DFT results

At the r2SCAN+U shifted to the HSE06 gap level, FeV(PO4)2F2 (space group P-1) shows a theoretical onset–gap separation (E_onset − E_gap) of 0.06 eV, a photon energy at which the direct absorption coefficient reaches 10 μm⁻¹ of 2.71 eV, an α at 589 nm (direct transitions only) of 0.00 per μm and a maximum theoretical PV efficiency for a 0.5-micrometer-thick absorber (direct absorption only) of 10.5 %.
At the r²SCAN level, As₄Hf₂Ni₃PdTi (space group No. 6) shows a single-crystal elastic constant C46 of -0.7 GPa.
At the r2SCAN+rVV10 level, Ta2NbSe2S4 (space group Cm) shows an average Bader volume of Ta of 13.0 Å^3, an average Bader volume of Nb of 13.1 Å^3, an average Bader volume of Se of 26.0 Å^3 and an average Bader volume of S of 23.8 Å^3.
At the HSE06 level, Au2AgZn (space group P4/mmm) (at 4 GPa) shows a frequency of the lowest Γ-point optical mode (negative values denote imaginary frequencies) of 67.66 cm^-1.
According to r2SCAN+rVV10, C₁₃H₂₃ClO (space group No. 4) has a theoretical energy band gap of 5.0 eV.
According to r²SCAN, Pt₂Sc₂SnTe(001) (space group No. 122) has an E_surf of 1.4 J/m^2.
At the r2SCAN+rVV10 level, MnH2Te2 (space group C2/m) shows an atomic volume of 23 Å³/atom.
At the r²SCAN level, Ag₂In₂Y (space group No. 139) shows a density of 7.731 g/cm³, a mean nearest-neighbor separation of 2.834 angstrom, a length of lattice vector a of 4.260 angstrom, a c-axis length of 12.65 angstrom and a mean distance d_avg of the 8 nearest atoms from the In site of 2.917 angstrom.
According to r²SCAN, B₄V₃ (space group No. 71) has a frequency of the lowest Γ-point optical mode (negative values denote imaginary frequencies) of 249.6 cm^-1.
According to HSEsol, orthorhombic calcium hafnate has a theoretical energy band gap of 6.1 eV.
According to Ziman's formula (on r2SCAN's electron-phonon coupling, with PBEsol's spin-orbit correction), zirconium tin carbide MAX phase has a (1/ρ)(dρ/dT) of the phonon-limited resistivity at 300 K in r2SCAN with any SOC correction of 0.384 % per K.
According to SevenNet-0 (machine-learned potential), CuHfIrSc (space group No. 216) has a ΔEf of -0.7 eV atom⁻¹.